First-principles data

We ran LDA on Fe2PtCoNi4 (P4/mmm) (remark: another spin order may be lower) and found that its magnetic moment per formula unit is 9.95 μB.

When Ag16 Sb1 Se32 Y15 (P1, no. 1) is calculated with PBEsol, the magnetic moment per formula unit is 0.00 μB.